First-principles data

DFT (r2SCAN) gives rhombohedral OScY$_3$ [R$\bar{3}$m] an average DOS within approximately ±0.4 eV of the Fermi level of 1.157 states/eV per atom.

DFT (PBEsol) predicts that orthorhombic CoGeMo [Pnma] (under 6 GPa) has an average DOS within approximately ±0.4 eV of the Fermi level of 0.895 states/eV per atom.

hybrid DFT (HSE06) gives cubic Cu$_3$In$_8$Ir [Pm$\bar{3}$m] (under 1.5 GPa) (remark: doubtful) an average DOS within approximately ±0.4 eV of the Fermi level of 0.353 states/eV per atom.

rev-vdW-DF2 gives orthorhombic La$_4$PdSn$_3$ [Pmm2] an average DOS within approximately ±0.4 eV of the Fermi level of 0.892 states/eV per atom.

GFN1-xTB (tight binding) predicts that TaMo3Se8 [P-6m2] (-1.6% biaxial strain in the (0001) plane) (remark: doubtful: it relaxed to a cell whose proportions differ from the given one's by over 8%) has an average DOS within approximately ±0.4 eV of the Fermi level of 0.344 states/eV per atom, a strain energy E$_s$ of 5.053 meV per atom and a mean in-plane stress σ$_∥$ (positive = tensile) of -2.685 GPa.

DFT (r2SCAN) gives tetragonal Bi$_4$Hf$_5$ [I4/m] an average DOS within approximately ±0.4 eV of the Fermi level of 0.872 states/eV per atom.

DFT (PBEsol) gives monoclinic Cu$_2$GeTe$_3$ (copper germanium telluride) [Cm] (ordered Cm structure) an average DOS within approximately ±0.4 eV of the Fermi level of 0.413 states/eV per atom and a relative energy vs. Imm2 ordering of 36.10 meV per atom.

rVV10 gives HfNb2Al2 [P4/mbm] an average DOS within approximately ±0.4 eV of the Fermi level of 0.662 states/eV per atom.

DFT (r2SCAN) gives trigonal C$_6$HfTa$_5$ [P$\bar{3}$m1] an average DOS within approximately ±0.4 eV of the Fermi level of 0.281 states/eV per atom.

DFT (r2SCAN) gives CsCl-type CoTi an average DOS within approximately ±0.4 eV of the Fermi level of 0.639 states/eV per atom, a spin polarisation of the electronic states near the Fermi level of 64.41 % and a largest atomic spin magnetic moment of 1.392 Bohr magnetons.

optPBE-vdW predicts that a P-on-Se substitution in cubic In$_3$Se$_4$ [P$\bar{4}$3m] (1-in-16 replacement) has an average DOS within approximately ±0.4 eV of the Fermi level of 0.286 states/eV per atom.

HSE12 predicts that a Hf-on-Ca substitution in tetragonal CaPt$_4$Si$_2$ [P4$_2$/mnm] (1-in-4 replacement) has an average DOS within approximately ±0.4 eV of the Fermi level of 0.275 states/eV per atom.

DFT (r2SCAN) predicts that monoclinic MoSe$_8$Ti$_2$Zr [C2/m] has an average DOS within approximately ±0.4 eV of the Fermi level of 0.307 states/eV per atom, a spin polarisation of the electronic states near the Fermi level of 51.33 % and a largest atomic spin magnetic moment of 1.603 Bohr magnetons.

DFT (PBEsol) predicts that monoclinic Pt$_2$Si$_2$Zn [C2/m] has an average DOS within approximately ±0.4 eV of the Fermi level of 0.270 states/eV per atom.

hybrid DFT (HSE06) gives CaCo2Ge2 [I4/mmm] an average DOS within approximately ±0.4 eV of the Fermi level of 0.239 states/eV per atom.

rVV10 gives NbMoWReSe8 [Pmm2] an average DOS within approximately ±0.4 eV of the Fermi level of 0.473 states/eV per atom.

HISS predicts that the neutral H interstitial in rhombohedral C$_3$N$_2$Zr$_5$ [R$\bar{3}$m] (40 atoms/cell) has an average DOS within approximately ±0.4 eV of the Fermi level of 0.182 states/eV per atom.

optB88-vdW gives a neutral vacancy on the Ti sublattice (site 1 of 2) in rhombohedral AlNTi$_2$ [R3m] (28 atoms/cell) an average DOS within approximately ±0.4 eV of the Fermi level of 0.486 states/eV per atom.

DFT (PBEsol) predicts that a vanadium-on-Zr substitution in tetragonal Ga$_2$PtZr$_2$ [P4/mbm] (1-in-12 replacement) has an average DOS within approximately ±0.4 eV of the Fermi level of 0.470 states/eV per atom, a spin polarisation of the electronic states near the Fermi level of 3.03 % and a largest atomic spin magnetic moment of 1.192 Bohr magnetons.

DFT (r2SCAN) gives AgFe2SbTe4 [Ama2] (remark: not the ground state) an average DOS within approximately ±0.4 eV of the Fermi level of 0.463 states/eV per atom, a spin polarisation of the electronic states near the Fermi level of -52.24 %, a largest atomic spin magnetic moment of 3.439 Bohr magnetons and a relative energy vs. I$\bar{4}$2m ordering of -10.78 meV per atom.

r²SCAN+D3(BJ)-ATM gives Sc substituting for Ca in SrCa2Zn9 [C2/m] (1 in 6) an average DOS within approximately ±0.4 eV of the Fermi level of 0.401 states/eV per atom.

DFT (r2SCAN) gives an Al-on-Sn substitution (site 3 of 6) in monoclinic GeSi$_5$Sn$_6$ [Pm] (1-in-12 replacement) an average DOS within approximately ±0.4 eV of the Fermi level of 0.137 states/eV per atom.